Compound & Space group & Method & Color coordinate L* & a* & CIELAB b* & C* (CIELAB color) \\
\hline
YB$_{6}$ & Pm$\bar{3}$m & r2SCAN & 44 & -3 & -23 & 23 \\
Ga$_{8}$Ni$_{4}$Y & I4/mmm & r2SCAN & 77 & -2 & 1 & 2 \\
RhNiY$_{4}$ & C2/c & r2SCAN & 75 & 1 & 2 & 2 \\
Cu$_{3}$Pd$_{4}$Sb$_{2}$ & C2/m & r2SCAN & 77 & 0.00 & 2 & 2 \\
Al$_{4}$ZnY$_{5}$ & P4/mmm & r2SCAN & 82 & 1 & 2 & 2 \\
SrCa2Si6 & C2/m & r2SCAN & 72 & -2 & 4 & 5 \\
PdIrLa$_{3}$ & C2/m & r2SCAN & 71 & 4 & 4 & 5 \\
Ag$_{3}$MgCa$_{2}$ & P6$_{3}$/mmc & r2SCAN & 92 & 1 & 4 & 4 \\